1. ZrGeSi (25% Si) (space group Pnma), random mixed crystal: r2SCAN mean nearest-neighbour Zr–Ge distance 2.83 Å, mean nearest-neighbour Zr–Si distance 2.81 Å, mean nearest-neighbour Ge–Ge distance 2.63 Å, mean nearest-neighbour Ge–Si distance 2.57 Å, mean nearest-neighbour Si–Si distance 2.50 Å
2. SbBiSe3 (space group Pnma), random mixed crystal: r2SCAN+rVV10 mean nearest-neighbour Sb–Se distance 2.91 Å, mean nearest-neighbour Bi–Se distance 2.95 Å
3. InV0.25P0.75O4 (space group Cmcm), random mixed crystal: r2SCAN mean nearest-neighbour V–O distance 1.71 Å, mean nearest-neighbour P–O distance 1.54 Å
4. Al0.75Mn0.25B2 (space group P6/mmm), random mixed crystal: r2SCAN mean nearest-neighbour Al–B distance 2.37 Å, mean nearest-neighbour Mn–B distance 2.38 Å
5. Pb0.745Ba0.255S (space group Fm-3m), random mixed crystal: r2SCAN+rVV10 mean nearest-neighbour Pb–S distance 3.01 Å, mean nearest-neighbour Ba–S distance 3.11 Å
6. Sr0.083Ca0.917Ta2O6 (space group Pnma), random mixed crystal: r2SCAN mean nearest-neighbour Sr–O distance 2.54 Å, mean nearest-neighbour Ca–O distance 2.48 Å
7. GdTi0.75Fe0.25O3 (space group Pnma), random mixed crystal: r2SCAN+U mean nearest-neighbour Ti–O distance 2.03 Å, mean nearest-neighbour Fe–O distance 2.12 Å
8. W0.872Te0.128S2 (space group R3m), random mixed crystal: r2SCAN+rVV10 (remark: The semilocal gap was 0.10 eV narrower at other k-points than at the end members' valleys, so the gap is too wide by about that) mean nearest-neighbour W–S distance 2.42 Å, mean nearest-neighbour Te–S distance 2.67 Å
9. MnAl0.75Ga0.25 (space group P4/mmm), random alloy: r2SCAN mean nearest-neighbour Mn–Al distance 2.67 Å, mean nearest-neighbour Mn–Ga distance 2.67 Å, mean nearest-neighbour Al–Al distance 2.77 Å, mean nearest-neighbour Al–Ga distance 2.78 Å, mean nearest-neighbour Ga–Ga distance 2.82 Å
10. Gd0.25Bi0.75VO4 (space group I4_1/amd), random mixed crystal: r2SCAN mean nearest-neighbour Gd–O distance 2.41 Å, mean nearest-neighbour Bi–O distance 2.45 Å
11. NiMn0.5Cu0.5F6 (space group R-3), random mixed crystal: r2SCAN+U mean nearest-neighbour Mn–F distance 1.82 Å, mean nearest-neighbour Cu–F distance 1.88 Å
12. Ge0.622Cd0.378Te (space group R3m), random mixed crystal: r2SCAN+rVV10 mean nearest-neighbour Ge–Te distance 3.01 Å, mean nearest-neighbour Cd–Te distance 3.03 Å
13. Ba2.238Ca0.762SnO (space group Pm-3m), random mixed crystal: r2SCAN+rVV10 (remark: HSE06's gap comes out narrower than the semilocal one, so one of them is wrong) mean nearest-neighbour Ba–O distance 2.73 Å, mean nearest-neighbour Ca–O distance 2.45 Å
14. Ca2RuSbO7 (space group Fd-3m), random mixed crystal: r2SCAN mean nearest-neighbour Ru–O distance 1.94 Å, mean nearest-neighbour Sb–O distance 1.98 Å
15. LuNi0.25Fe0.75O3 (space group Pnma), random alloy: r2SCAN+U mean nearest-neighbour Ni–O distance 1.97 Å, mean nearest-neighbour Fe–O distance 2.01 Å